Simulation summary

## Bi1 La2 Ni1 in #62
r²SCAN+rVV10 results
crystal density: 7.88 g/cm³
cohesive energy E_c: 4.76 eV per atom
N(E_F): 0.53 per eV per atom

## Br2 S2 V1 in #12
r²SCAN+rVV10 results
crystal density: 3.86 g/cm³
cohesive energy E_c: 3.62 eV per atom

## Ni2TeSe3 in P21
DFT-r2SCAN results
crystal density: 6.87 g/cm³
energy relative to competing phases: 35 meV atom⁻¹
cohesive energy E_c: 3.46 eV per atom
N(E_F): 0.21 per eV per atom

## Bi2PoTe2 in P-3m1
r²SCAN+D4 results
crystal density: 7.95 g/cm³
energy relative to competing phases: 32 meV atom⁻¹

## NaCa2 in R-3m
PBE+D3 results
crystal density: 1.47 g/cm³
N(E_F): 0.84 per eV per atom

## Ba2Mg3PtZn4 in Pmm2
DFT-r2SCAN results
crystal density: 5.58 g/cm³
energy relative to competing phases: 62 meV atom⁻¹
cohesive energy E_c: 2.40 eV per atom
N(E_F): 0.59 per eV per atom

## In5 Li5 Pd6 in #47, spin-restricted
r²SCAN+rVV10 results
crystal density: 7.96 g/cm³
cohesive energy E_c: 3.52 eV per atom
N(E_F): 0.352 per eV per atom

## MoO3 in P63
DFT-r2SCAN results
crystal density: 3.99 g/cm³
energy relative to competing phases: 8 meV atom⁻¹
cohesive energy E_c: 5.60 eV per atom
experiment: MoO3 (Pnma): density = 4.69 g/cm³ (298 K); MoO3 (rhombic, Pnma): cohesive energy = 5.5367 eV per atom (0 K)